DFT results

Q: What does DFT (PBEsol) give for tetragonal uranium diarsenide (P4/nmm, no. 129)?
A: The volume of the unit cell (6 atoms) is 121.1 Å³ and the volume per atom is 20.19 Å³.

Task: estimate the r2SCAN meta-GGA result for Ga2S3 (I41md).
Answer: volume of the unit cell (Z = 4) 487.8 Å³

Q: What does PET-OMat-S (machine-learned potential) give for Fe13CoIr2 (P4/mmm)?
A: The volume of the unit cell (Z = 1) is 193.7 Å³.

Q: What does HSE06 hybrid DFT give for monoclinic Ga4SnO8 (C2/m, no. 12)?
A: The volume of the unit cell is 300.6 Å³ and the number of formula units Z is 2.

Task: estimate the r2SCAN meta-GGA result for orthorhombic BAlPSb (Fmm2, no. 42).
Answer: volume of the unit cell 1235 Å³ and number of formula units Z 16

Q: What does PBE+D3(BJ) give for monoclinic HfTaS2Se2 (Pm, no. 6)?
A: The volume of the unit cell is 126.4 Å³, the number of atoms in the cell is 6 and the volume per atom is 21.07 Å³.

Task: estimate the PET-OMAD-S (machine-learned potential) result for monoclinic InGa3Al3N7 (Cm, no. 8).
Answer: volume of the unit cell (Z = 2) 322.1 Å³ and volume per atom 11.50 Å³

Q: What does r2SCAN meta-GGA give for orthorhombic CuFeSeS (Cmm2, no. 35)?
A: The volume of the unit cell (16 atoms) is 323.4 Å³.

Task: estimate the r2SCAN meta-GGA result for Sc2CuSi2 (P4/mbm).
Answer: volume of the unit cell 165.5 Å³, number of formula units Z 2 and volume per atom 16.55 Å³

Task: estimate the DFT (PBE) result for hexagonal YZr3S6 (P6322, no. 182).
Answer: volume of the unit cell 456.6 Å³, number of atoms in the cell 20 and volume per atom 22.83 Å³

Task: estimate the r2SCAN meta-GGA result for orthorhombic iridium(IV) fluoride (Fdd2, no. 43).
Answer: volume of the unit cell (Z = 8) 510.0 Å³ and volume per atom 12.75 Å³

Task: estimate the PET-OMat-S (machine-learned potential) result for trigonal AuPd2CuSn2 (P3m1, no. 156).
Answer: volume of the unit cell (Z = 1) 105.6 Å³

Q: What does DFT (PBE) give for rhombohedral manganese bismuth telluride (R-3m, no. 166)?
A: The volume of the unit cell (hexagonal axes) is 699.7 Å³ and the number of atoms in the cell is 21.

Q: What does r2SCAN meta-GGA give for tetragonal yttrium oxide fluoride (P-4, no. 81)?
A: The volume of the unit cell (Z = 20) is 810.0 Å³ and the volume per atom is 13.50 Å³.

Task: estimate the DFT (PBE) result for trigonal W3MoB8 (P3m1, no. 156).
Answer: volume of the unit cell (12 atoms) 110.6 Å³ and volume per atom 9.219 Å³

Task: estimate the r2SCAN meta-GGA result for tetragonal SrAg2Te2 (I4/mmm, no. 139).
Answer: volume of the unit cell 278.7 Å³ and number of atoms in the cell 10